Computed values

CuZrO<sub>3</sub> (copper zirconate) (P2<sub>1</sub>, No. 4)
functional: DFT-r2SCAN
conventional cell volume (Z = 16): 897.6 Å³

K<sub>2</sub>PbBe<sub>2</sub>F<sub>8</sub> (potassium lead beryllium fluoride) (R-3m, No. 166)
functional: DFT-r2SCAN
conventional cell volume (hexagonal axes): 517.1 Å³
number of formula units Z: 3

ZrH3 (Fm-3m)
functional: DFT-PBE
conventional cell volume: 113.3 Å³
number of formula units Z: 4

intermetallic MgZrNi<sub>2</sub> (Amm2, No. 38)
functional: DFT-PBEsol
conventional cell volume (Z = 2): 124.4 Å³

ZnInGaO4 (Imma)
functional: DFT-HSE06
conventional cell volume: 324.5 Å³
number of atoms in the cell: 28

MgZn2Cr3O8 (R-3m)
functional: r2SCAN+U
conventional cell volume (hexagonal axes, 42 atoms): 431.3 Å³

Rb<sub>4</sub>Mn<sub>3</sub>F<sub>11</sub> (rubidium manganese fluoride) (Cmmm, No. 65)
functional: r2SCAN+U
conventional cell volume (36 atoms): 595.8 Å³

Hg<sub>4</sub>CdTeS<sub>4</sub> (I-4m2, No. 119)
functional: r2SCAN+rVV10
conventional cell volume: 543.2 Å³
number of formula units Z: 2
volume per atom: 27.16 Å³

ScAgCuSi (scandium silver copper silicide) (F-43m, No. 216)
functional: DFT-PBEsol
conventional cell volume: 243.9 Å³
number of atoms in the cell: 16
volume per atom: 15.25 Å³

Hf3ScTi4Si8 (Pm)
functional: DFT-PBEsol
conventional cell volume (Z = 1): 251.2 Å³
volume per atom: 15.70 Å³

LaSc5 (R32)
functional: DFT-r2SCAN
conventional cell volume (hexagonal axes, Z = 3): 479.7 Å³

Fe<sub>4</sub>Si<sub>3</sub>Ge<sub>5</sub> (C2, No. 5)
functional: DFT-PBEsol
conventional cell volume: 372.5 Å³
number of formula units Z: 2